{"compound": "WSeS/WSe2 bilayer", "method": "r²SCAN+rVV10 with HSE06 band edges", "electron barrier from the lower sheet into the upper [eV]": -0.460}
{"compound": "WSSe/HfSeS bilayer", "method": "r²SCAN+rVV10 with HSE06 band edges", "electron barrier from the lower sheet into the upper [eV]": 1.39}
{"compound": "HfNBr on SnSe2", "method": "r²SCAN+rVV10 with HSE06 band edges", "electron barrier from the lower sheet into the upper [eV]": 1.03}
{"compound": "LaOCl/SnSe2 bilayer", "method": "r²SCAN+rVV10 with HSE06 band edges", "electron barrier from the lower sheet into the upper [eV]": 2.88}